Computed values

## FeF2 (C2/m)
r2SCAN+U+rVV10 results
formation energy ΔEcp relative to the most competing phases: 47 meV per atom

## Al2Cl4Li2SSe (P2)
r2SCAN+rVV10 results
net spin moment: 0.00 μ_B/atom

## F6NbO2V (Amm2)
r2SCAN+rVV10 results
net spin moment: 0.00 μ_B/atom

## half-Heusler LuNiSb (F-43m)
PBE0 results
calculated bandgap energy: 1.11 eV

## La2N6NbRe (R3)
HSE06, on r2SCAN+rVV10's cells results
pressure coefficient of the HSE06 band gap: -17.2 meV per GPa

## Li2MnO4Si (P1)
r2SCAN+U results
formation energy ΔEcp relative to the most competing phases: 19 meV per atom

## HfRb4S4 (I-42m)
hybrid DFT (HSE06) results
calculated minimum direct band gap: 3.45 eV

## SeZn, under biaxial strain of +0.75% in the (001) plane
PW91 results
effective mass of electrons: 0.09 m_e
measured: unstrained SeZn (F-43m): electron mass = 0.145 m_e (single crystal, polaron mass, cyclotron resonance)

## GeMgPt (Pnma)
DFT (r2SCAN) results
formation energy ΔEcp relative to the most competing phases: 25 meV per atom
DOS(EF): 0.35 per eV per atom

## ordered GeS0.5Se0.5 (P2_1/m), 2D sheet, 2L
rVV10 results
cleavage energy: 0.56 J/m²

## rhombohedral AsF6Na (R-3)
DFT (r2SCAN) results
V/N: 13.5 Å³ per atom

## ordered Sr0.75Ca0.25Pb3 (Im-3m)
DFT (PBE) results
remark: doubtful
density of states N(E) averaged over approximately EF ± 0.4 eV: 0.471 states/eV per atom

## Li3Zn (P-3m1)
DFT (LDA) results
calculated bandgap energy: 0.00 eV

## F8Hg3MoO2Ti (Pc), gap: G0W0, wavelength: 589, thickness: 500
r2SCAN with independent particles and G0W0's gap, at long wavelengths results
n(0) (IPA): 1.87
IPA birefringence Δn(0) in the static limit: 0.316

## Pd5PrZn2(100) (I4/mmm)
DFT (PBEsol) results
surface formation energy: 1.50 J/m²

## MoTa (Pm-3m), same cell size and shape as WMo
DFT (PBEsol) results
mean NN distance: 2.722 Å
average of the 8 shortest interatomic distances from the Ta site: 2.722 Å